First-principles data

CsK2IrH6 (Fm-3m)
functional: r2SCAN
minimum Ir–H interatomic distance: 1.66 Å
minimum Cs–H interatomic distance: 2.70 Å
minimum K–H interatomic distance: 3.12 Å